Computed values

| Crystal | Symmetry | Functional | Remark | Result |
|---|---|---|---|---|
| wurtzite ZnTe | P63mc | DFT (r2SCAN) | - | cell volume (Z = 2) 113.1 Å³ |
| Na2PtTe3 | #12 | r²SCAN+rVV10 | - | unit cell volume 655.0 Å³; number of formula units Z 4; volume per atom 27.29 Å³ |
| ordered Hf0.2Zr0.8N | #12 | DFT (PBE) | - | volume of the conventional unit cell 240.9 Å³; number of atoms in the cell 20 |
| Pm3Ac2S4 | #164 | r²SCAN+rVV10 | - | volume of the conventional unit cell (9 atoms) 244.9 Å³; volume per atom 27.21 Å³ |
| hcp Ar | - | r²SCAN+D3(BJ) | doubtful: two programs disagree under rVV10 | unit cell volume (2 atoms) 74.26 Å³ |
| Al16Hf7PO39N | #1 | r²SCAN0 | - | conventional cell volume (Z = 1) 695.0 Å³ |
| ZrTaCo2Ni2 | #44 | BEEF-vdW | - | volume of the conventional unit cell 161.2 Å³; number of atoms in the cell 12; volume per atom 13.43 Å³ |
| In3AlP2As2 | Cmm2 | DFT-LDA | - | cell volume V 397.0 Å³; number of formula units Z 2 |
| Co3GaAl2In | #12 | SevenNet-l3i5 (machine-learned potential) | - | unit cell volume (Z = 2) 199.0 Å³ |
| In3Al2N2As3 | #160 | MACE-MPA-0 (machine-learned potential) | - | cell volume (hexagonal axes, Z = 3) 638.7 Å³ |
| Ru9Rh | #187 | PET-OMat-S (machine-learned potential) | - | volume of the conventional unit cell 138.0 Å³; number of formula units Z 1 |
| HfTi3AlN3 | #187 | PET-OMAD-S (machine-learned potential) | - | cell volume 187.2 Å³; number of formula units Z 2; volume per atom 11.70 Å³ |
| Ir2Ni | #71 | SG4 | - | volume of the unit cell (Z = 2) 77.42 Å³ |
| Li2AgF6 | P42/mnm | SevenNet-0 (machine-learned potential) | - | unit cell volume 213.0 Å³; number of atoms in the cell 18 |
| ordered Ba2Sb0.5As0.5 | #123 | DFT (r2SCAN) | - | unit cell volume (6 atoms) 260.1 Å³ |
| RuNiCu3 | I4mm | PET-OMat-S (machine-learned potential) | - | volume of the unit cell (Z = 2) 120.7 Å³; volume per atom 12.07 Å³ |
| paramontroseite VO2 | - | DFT (r2SCAN) | - | conventional cell volume (Z = 4) 126.5 Å³; volume per atom 10.55 Å³ |
| ordered In0.5Al0.5Sb | #160 | rev-vdW-DF2 | - | unit cell volume (hexagonal axes) 398.9 Å³; number of atoms in the cell 12 |
| Zr5SiN8 | R-3m | DFT (r2SCAN) | - | unit cell volume (hexagonal axes, 42 atoms) 535.0 Å³ |
| La2AuSb4 | P-4m2 | DFT (PBEsol) | - | unit cell volume (7 atoms) 195.8 Å³ |
| NbWTaSi6 | #42 | DFT (PBEsol) | - | conventional cell volume 506.4 Å³; number of atoms in the cell 36 |
| NaLiGeTeO6 | #146 | DFT (PBEsol) | - | cell volume (hexagonal axes) 355.1 Å³; number of formula units Z 3 |
| HfTi2GaB | #123 | BEEF-vdW | - | cell volume V 82.46 Å³; number of formula units Z 1 |
| CaIn2Se4 | #62 | HSE06+D3 | - | unit cell volume (28 atoms) 661.9 Å³; volume per atom 23.64 Å³ |
| SiHF3 | Cmc21 | r²SCAN+D4 | - | unit cell volume 273.6 Å³; number of atoms in the cell 20 |
| Cs2Bi2O5 | #1 | r²SCAN+rVV10 | - | unit-cell volume 197.4 Å³; number of atoms in the cell 9 |
| Sc2InN3 | P-3m1 | DFT-LDA | - | unit cell volume (Z = 1) 67.58 Å³; volume per atom 11.26 Å³ |
| matlockite-type BiOI | - | PBE0 | - | unit cell volume (Z = 2) 160.0 Å³; volume per atom 26.66 Å³ |
| matlockite (PbFCl) | - | PET-OMAD-S (machine-learned potential) | - | cell volume (Z = 2) 119.1 Å³ |
| MoTaNb2C2 | #156 | r²SCAN+rVV10 | - | unit cell volume (Z = 1) 81.82 Å³; volume per atom 13.64 Å³ |
| Mo6CuAl | #200 | DFT (PBEsol) | - | cell volume (8 atoms) 117.2 Å³ |
| In2B | #58 | DFT (PBE) | - | unit-cell volume 117.9 Å³; number of atoms in the cell 6 |